Simulation summary

When InCoSi (P21/m) (+2% isotropic strain within the (010) plane) is calculated with r2SCAN, the lowest optical phonon at the zone centre (negative if imaginary) is 106.2 cm⁻¹.